Simulation summary

## BaSr3Au3 [Cmcm, No. 63]
r2SCAN meta-GGA results
states at the Fermi level: 0.73 per eV per atom

## MoAl12 [Im-3, No. 204]
r2SCAN meta-GGA results
states at the Fermi level: 0.27 per eV per atom